DFT results

Sc3RuIn3Sn2 (P-62m)
functional: r2SCAN meta-GGA
N(E_F) with SOC: 0.24 per eV per atom

Mn₂Pd₃Al (P4mm)
functional: GGA-PBEsol
computed band gap: 0.00 eV

ordered Cs₁.₅K₀.₅ZnH₄ (P3̄m1)
functional: r2SCAN meta-GGA
main component V_zz of the EFG tensor at K: -0.25 ×10²¹ V/m²
potassium electric field gradient (EFG) asymmetry parameter: 0.00
absolute value of the nuclear quadrupole coupling constant of potassium: 0.365 MHz
highest NQR transition frequency for K: 0.183 MHz
main component V_zz of the EFG tensor at Zn: -2.93 ×10²¹ V/m²
zinc electric field gradient (EFG) asymmetry parameter: 0.00

ZrTaSi₂As₂ (P4mm)
functional: r2SCAN meta-GGA
real permittivity ε′ at 633 nm: 15
imaginary permittivity ε″ at 633 nm: 13

Cs₃At₂IBr₃Cl₃ (Cm)
functional: GGA-PBEsol
G_VRH: 5.10 GPa
VRH Young's modulus: 13.22 GPa
VRH Poisson's ratio: 0.295
longitudinal wave speed c_L in a polycrystal: 1.916 km/s
transverse acoustic velocity v_T in polycrystalline form: 1.033 km/s

chalcopyrite CdSnP2 (I-42d), interstitial Sn, in the growth that favours it most
functional: r2SCAN+rVV10 with HSE06 band edges
remark: further charges may be stable
ΔE_f(q = +2) with the Fermi energy at the VBM: 1.84 eV
ΔE_f(q = +1) with the Fermi energy at the VBM: 2.67 eV
ΔE_f(q = 0) with the Fermi energy at the VBM: 3.58 eV

Ga₄BiAs₃ (P4̄3m)
functional: r2SCAN+rVV10
remark: only rough, in a semimetal
ratio of the two largest principal plasma energies (smaller/larger): 1

ordered Ba₀.₅Ca₀.₅PtAs (P3̄m1)
functional: r2SCAN meta-GGA
cell volume per atom: 23.6 A^3/atom

K₂Mg₅Sn₃ (I4/mmm)
functional: r2SCAN meta-GGA
incompressibility: 25 GPa

Cu₃AsSe₂S₂ (Fmm2)
functional: r2SCAN meta-GGA
Cu–S nearest-neighbor distance: 2.26 Å
As–S nearest-neighbor distance: 2.31 Å
Cu–Se nearest-neighbor distance: 2.40 Å

RhZnSn (F-43m)
functional: PET-OMAD-S (machine-learned potential)
longitudinal wave speed c_L in a polycrystal: 3.962 km/s
transverse acoustic velocity v_T in polycrystalline form: 1.475 km/s
Debye temperature from elastic wave velocities: 188.7 K

Rb₄Fe₂O₅ (C2/c)
functional: r2SCAN+U
formation energy relative to the convex hull: 0.0 meV atom⁻¹
crystal density: 4.04 g/cm³